First-principles data

crystal	symmetry	case	method	result
Nb<sub>5</sub>Al<sub>3</sub>	-	thin film exposing the (101) face, about 11 Å thick, with Hf for the outermost Nb	GGA-PBEsol	electronic DOS in a window of about ±0.2 eV centered on the Fermi energy 0.918 states/eV per atom
Ca<sub>2</sub>Sn<sub>4</sub>BiSb<sub>3</sub>	No. 6	-	BLYP	electronic DOS in a window of about ±0.2 eV centered on the Fermi energy 0.376 states/eV per atom
Sr<sub>2</sub>Zn<sub>3</sub>	No. 71	-	BLYP	electronic DOS in a window of about ±0.2 eV centered on the Fermi energy 0.590 states/eV per atom
TaS<sub>2</sub>	No. 166	at 2 GPa	r²SCAN+D3(BJ)	electronic DOS in a window of about ±0.2 eV centered on the Fermi energy 0.483 states/eV per atom; average v<sub>F</sub> 5.497 10⁵ m/s
Ta<sub>2</sub>GaGe	No. 194	-	SOGGA	electronic DOS in a window of about ±0.2 eV centered on the Fermi energy 0.487 states/eV per atom
Ta3Mo	-	(100) film, about 9 Å thick ({110} on the underlying cubic axes)	HISS	electronic DOS in a window of about ±0.2 eV centered on the Fermi energy 0.691 states/eV per atom
CrFeCoPb	No. 216	on the lattice of CrFeCoGe	GGA-PBEsol	electronic DOS in a window of about ±0.2 eV centered on the Fermi energy 0.716 states/eV per atom; average v<sub>F</sub> 1.682 10⁵ m/s; spin polarization ratio near the Fermi energy 90.07 %; largest on-site spin moment 1.732 μB
La<sub>2</sub>AlSi<sub>2</sub>	No. 71	on the lattice of La2InSi2	MS0	electronic DOS in a window of about ±0.2 eV centered on the Fermi energy 0.648 states/eV per atom